{"formula": "TiTe", "sg": "P-6m2", "xc": "GGA-PBEsol", "remark": "without LO-TO splitting", "highest zone-center phonon frequency [cm-1]": 253}
{"formula": "orthorhombic Ba3O(010) surface", "sg": "Cmme", "xc": "r²SCAN", "surface energy [J/m2]": 0.26}
{"formula": "BaMg6Ge2", "sg": "P4/mmm", "xc": "r²SCAN", "mean Bader charge (Ba) [e]": 1.21, "mean Bader charge (Mg) [e]": 0.57, "mean Bader charge (Ge) [e]": -2.30}
{"formula": "tetragonal ZrZn2Ga", "sg": "P4/mmm", "xc": "r²SCAN", "density of states within about 0.2 eV of the Fermi level [states/eV per atom]": 0.287, "mean Fermi velocity [10⁵ m/s]": 6.928, "Drude plasma energy (mean over directions) [eV]": 5.015, "Drude plasma energy (in the basal plane) [eV]": 5.213, "Drude plasma energy (along c) [eV]": 4.594, "resistivity times mean free path, ρλ (mean over directions) [10⁻¹⁶ Ω m²]": 15.64}
{"formula": "monoclinic Rb2Ag2BaCl6", "sg": "C2/m", "xc": "r2SCAN+rVV10", "electron density of states mass [m_e]": 0.50, "effective density of conduction states at 300 K [per cm³]": 8.7e+18, "distance to the next conduction band [eV]": 1.58, "hole mass [m_e]": 3.1, "hole density of states mass [m_e]": 3.2, "effective density of valence states at 300 K [per cm³]": 1.4e+20}
{"formula": "MoS2", "sg": "P42/mnm", "xc": "r²SCAN", "density [g/cm³]": 4.793, "mean distance to the nearest neighbour [Å]": 2.382, "lattice constant a [Å]": 5.841, "lattice constant c [Å]": 3.251, "mean distance from the S site to its 3 nearest neighbours [Å]": 2.386, "measured": "MoS2 (molybdenite, P63/mmc): density = 5.06 g/cm³"}
{"formula": "monoclinic YSe3", "sg": "C2", "xc": "r2SCAN+rVV10", "energy above hull [meV/atom]": 67, "cohesive energy [eV/atom]": 4.44, "density [g/cm³]": 4.96}
{"formula": "tetragonal RbAgF3", "sg": "I4/mcm", "case": "electrons", "xc": "r2SCAN+SOC", "remark": "The undoped crystal's own electrons and holes change the coefficient by 10 μV/K or more up to 10²¹ per cm³ at 300 K, up to 10²¹ at 600 K and up to 10²¹ at 900 K, and the second set's often at heavier doping and lower temperature too. Those values hang on the overlap, and on giving electrons and holes the same relaxation time. r2SCAN can close a real gap. HSE06 gives these bands no gap", "Seebeck coefficient at 900 K (doping 1e+18 per cm³) [μV/K]": -2, "Seebeck coefficient at 900 K (doping 1e+19 per cm³) [μV/K]": -2, "Seebeck coefficient at 900 K (doping 1e+20 per cm³) [μV/K]": -3, "Seebeck coefficient at 900 K (doping 1e+21 per cm³) [μV/K]": -3}
{"formula": "MgCd4Te5", "sg": "R3m", "xc": "r2SCAN+SOC", "undoped Seebeck coefficient (a, 600 K) [μV/K]": -648, "undoped Seebeck coefficient (a, 900 K) [μV/K]": -448}
{"formula": "triclinic RbAsIF3", "sg": "P-1", "xc": "HSE", "calculated least direct gap [eV]": 4.41, "calculated band gap with spin-orbit coupling [eV]": 4.28, "calculated least direct gap with spin-orbit coupling [eV]": 4.28}
{"formula": "pyrochlore ytterbium titanate", "xc": "r2SCANh", "elastic constant C33 [GPa]": 386, "elastic constant C44 [GPa]": 108, "elastic constant C66 [GPa]": 108}
{"formula": "trigonal KLiSbCl6", "sg": "P-31c", "xc": "HSE", "calculated least direct gap [eV]": 2.81, "calculated band gap with spin-orbit coupling [eV]": 0.79}
{"formula": "rhombohedral Y2Se3 (yttrium(III) selenide)", "sg": "R-3", "xc": "GGA-PBEsol", "hole mass (harmonic mean over directions) [m_e]": 0.426}
{"formula": "Y3IrGa3Sn2", "sg": "P-62m", "case": "193Ir Mössbauer spectrum", "xc": "r²SCAN", "isomer shift against Ir metal (Ir) [mm/s]": 0.46}
{"formula": "tetragonal Mg3Ag2In", "sg": "P4/mmm", "xc": "r²SCAN", "nearest neighbours (Mg–Ag) [Å]": 2.86, "nearest neighbours (Mg–In) [Å]": 3.12}
{"formula": "MgYIn", "sg": "P-62m", "case": "Zn substituting for Mg, 11.1% Zn", "xc": "TASK", "density of states within about 0.4 eV of the Fermi level [states/eV per atom]": 0.179}
{"formula": "monoclinic PbSnSTe", "sg": "P2/m", "xc": "PET-OMAD-S (machine-learned potential)", "shear modulus (Hill average) [GPa]": 23.72, "Young's modulus (Hill average) [GPa]": 60.87, "Poisson's ratio (Hill average)": 0.283, "longitudinal speed of sound in a polycrystal [km/s]": 3.318, "transverse speed of sound in a polycrystal [km/s]": 1.826, "elastic Debye temperature [K]": 198.8}
{"formula": "orthorhombic Ta14WIr", "sg": "Cmmm", "xc": "r²SCAN", "states at the Fermi level [per eV per atom]": 0.88}
{"formula": "rhombohedral K2BaSnI6", "sg": "R3", "case": "uniaxially strained by +1.6% along [11-20], zero transverse strain", "xc": "HSE", "calculated smallest direct gap [eV]": 3.661, "energy relative to the unstrained cell [meV/atom]": 0.786, "uniaxial stress, positive in tension [GPa]": 0.315}
{"formula": "tetragonal Cd2OSe", "sg": "I-42d", "xc": "r²SCAN", "volume [Å³/atom]": 21.6}
{"formula": "orthorhombic DyCoAl2", "sg": "Cmcm", "xc": "PBEsol+U", "net magnetic moment [μB/atom]": 1.29}
{"formula": "orthorhombic Sr2CdAsSb", "sg": "Cmc21", "xc": "GGA-PBEsol", "lowest optical phonon at the zone centre (negative if imaginary) [cm⁻¹]": 49.93}
{"formula": "monoclinic K2CdPuS4", "sg": "P2/m", "xc": "r2SCAN+rVV10", "field gradient Vzz (Cd) [×10²¹ V/m²]": 3.53, "field gradient's asymmetry (Cd)": 0.59}
{"formula": "BiScSe2", "sg": "R-3m", "xc": "r2SCAN+rVV10", "states at Fermi level with spin-orbit coupling [per eV per atom]": 0.18}